DFT results

compound	space group	theory	remark	result
LiIn	#227	r2SCAN	metallic, and in good metals electrons carry most of the heat	Pugh's ratio B/G 1.99; longitudinal sound velocity v_L 3.60 km/s; v_t 1.97 km/s; mean acoustic wave velocity 2.20 km/s; Debye temperature T_D 242 K; κ_min 0.57 W m⁻¹ K⁻¹
Sr2MnTaO6	P21/c	r²SCAN+U	-	RMS atomic displacement (Ta, a axis, 298 K) 0.054 angstrom; root-mean-square displacement of tantalum atoms along b at 298 K 0.053 angstrom; rms displacement of Ta along c at 298 K 0.055 angstrom; RMS atomic displacement (O, a axis, 298 K) 0.087 angstrom; root-mean-square displacement of oxygen atoms along b at 298 K 0.090 angstrom; rms displacement of O along c at 298 K 0.093 angstrom